Calculated properties

| formula | space group | case | functional | remark | formation energy with Fermi level in mid gap [eV] |
|---|---|---|---|---|---|
| Sr₃AlP₃ | Cmce | silicon-on-aluminum substitution (Si(Al)), defect formation energy minimized over growth conditions | r²SCAN+rVV10 with HSE06 band edges | further charges may be stable | 0.19 |
| lithium hexafluoroarsenate (LiAsF₆) | R3̄ | magnesium-on-lithium substitution (Mg(Li)), defect formation energy minimized over growth conditions | r²SCAN with HSE06 band edges | further charges may be stable | -0.34 |
| Ra2In2O5 | Ima2 | interstitial H, in the growth that favours it most | r²SCAN with HSE06 band edges | - | -0.17 |
| K₂MgH₄ | I4/mmm | zinc-on-magnesium substitution (Zn(Mg)), at the chemical potentials of the host's decomposition phases | r²SCAN with HSE06 band edges | - | 1.47 |
| SrLaMgTaO₆ | Pc | vacancy on the strontium sublattice (V(Sr)), defect formation energy minimized over growth conditions | r²SCAN with HSE06 band edges | - | 0.45 |
| tetragonal double perovskite Sr₂GaSbO₆ | - | gallium on the strontium site (Ga(Sr)), defect formation energy minimized over growth conditions | r²SCAN with HSE06 band edges | further charges may be stable | 2.23 |
| Ba2Sr3As4 | P21/c | Te on As's site, site 4e at 0.4 0.53 0.68, in the growth that favours it most | r²SCAN+rVV10 with HSE06 band edges | further charges may be stable | 0.36 |
| 4M-yttrium fluoroselenide | - | nitrogen-on-selenium substitution (N(Se)), site 2e, (x, y, z) = (0.59, 0.25, 0.77), μ limit with the lowest defect E_form | r²SCAN with HSE06 band edges | - | 1.47 |
| K-phase YSiO₂N | C2/c | nitrogen on the silicon site (N(Si)), at (0.22, 0.46, 0.12), Wyckoff 8f, defect E_form minimized over allowed chemical potentials | r²SCAN with HSE06 band edges | further charges may be stable; By its imaginary polar vibration the perfect crystal would distort at 0 K, and these numbers are for the undistorted form | 7.19 |
| wurtzite-stannite copper cadmium germanium sulfide | Pmn2₁ | copper on the cadmium site (Cu(Cd)), defect formation energy minimized over growth conditions | r²SCAN with HSE06 band edges | - | 0.17 |
| Ba₂BiInS₅ | Cmc2₁ | nitrogen-on-sulfur substitution (N(S)), lattice site 4a (0 0.04 0.63), growth environment most favourable for its incorporation | r²SCAN+rVV10 with HSE06 band edges | further charges may be stable | 3.04 |
| MgSc2S4 | Fd-3m | Li on Mg's site, in the growth that favours it most | r²SCAN with HSE06 band edges | - | 0.22 |
| Sr₂MgH₆ | P3̄m1 | lanthanum-on-strontium substitution (La(Sr)), at the chemical potentials of the host's decomposition phases | r²SCAN with HSE06 band edges | further charges may be stable | -0.42 |
| BaYCuTe₃ | Cmcm | fluorine-on-tellurium substitution (F(Te)), at (0, 0.36, 0.56), Wyckoff 8f, defect E_form minimized over allowed chemical potentials | r²SCAN+rVV10 with HSE06 band edges | - | 1.83 |
| In₃(PO₄)₂ | I4̄3d | chlorine-on-oxygen substitution (Cl(O)), site 48e, (x, y, z) = (0.04, 0.38, 0.13), μ limit with the lowest defect E_form | r²SCAN with HSE06 band edges | - | 1.64 |
| Cu2CdSiSe4 | Pmn21 | Si on Cu's site, in the growth that favours it most | r²SCAN with HSE06 band edges | further charges may be stable | 2.54 |
| MgCd₇O₈ | P3m1 | vacancy on the oxygen sublattice (V(O)), 1b position, (x, y, z) = (1/3, 2/3, 0.89), growth chemical potentials giving the defect its lowest E_form | r²SCAN with HSE06 band edges | further charges may be stable; Its formation energy is below zero at every Fermi level, so either the crystal takes up this defect in bulk, or a competing phase that would limit it isn't listed | -0.76 |
| CdSbS2Cl | Pnma | Fe on Sb's site, in the growth that favours it most | r²SCAN with HSE06 band edges | further charges may be stable | 1.09 |
| CdAlAsSe | R3m | Al on Cd's site, in the growth that favours it most | r²SCAN+rVV10 with HSE06 band edges | - | -0.10 |
| Ca₄As₃ | Pbam | vacancy on the arsenic sublattice (V(As)), defect at 4f (0, 0.5, 0.12), synthesis conditions under which it forms most readily | r²SCAN+rVV10 with HSE06 band edges | - | 1.25 |
| O3-NaRhO₂ | - | vacancy on the oxygen sublattice (V(O)), defect formation energy minimized over growth conditions | r²SCAN with HSE06 band edges | - | 1.02 |
| orthorhombic distrontium silicide | - | interstitial hydrogen atom (Hᵢ), defect formation energy minimized over growth conditions | r²SCAN with HSE06 band edges | - | 0.67 |
| BiRhSe | P2₁3 | sulfur-on-selenium substitution (S(Se)), defect formation energy minimized over growth conditions | r²SCAN with HSE06 band edges | - | 0.11 |
| barylite-1O (BaBe₂Si₂O₇) | - | fluorine-on-oxygen substitution (F(O)), 4b site (0.13, 0.73, 0.86), under growth conditions most favorable to the defect | r²SCAN with HSE06 band edges | - | 0.52 |
| tellurium dioxide (TeO₂) | Fdd2 | aluminum-on-tellurium substitution (Al(Te)), defect formation energy minimized over growth conditions | r²SCAN with HSE06 band edges | further charges may be stable | 1.13 |
| Ba2MgBiSb | Cmc21 | Li on Mg's site, in the growth that favours it most | r²SCAN+rVV10 with HSE06 band edges | - | 0.31 |
| triclinic magnesium pyroborate | - | interstitial hydrogen atom (Hᵢ), defect formation energy minimized over growth conditions | r²SCAN with HSE06 band edges | - | 1.52 |
| Sr2InNbO6 | P21/c | La on Sr's site, in the growth that favours it most | r²SCAN with HSE06 band edges | further charges may be stable | -0.79 |
| sillenite Bi₁₂TiO₂₀ | - | nitrogen-on-oxygen substitution (N(O)), growth environment most conducive to this defect, lattice site 8c (0.19, 0.19, 0.19) | r²SCAN with HSE06 band edges | - | 2.77 |
| Be2Ge2AsP3 | C2 | Be vacancy, in the growth that favours it most | r²SCAN with HSE06 band edges | - | 2.40 |
| MgCdSe2 | R3m | N on Se's site, site 3a at 0 0 0.37, in the growth that favours it most | r²SCAN+rVV10 with HSE06 band edges | further charges may be stable | 2.35 |
| Sr₂DyNbO₆ | P2₁/c | interstitial hydrogen atom (Hᵢ), defect formation energy minimized over growth conditions | r²SCAN with HSE06 band edges | - | 0.46 |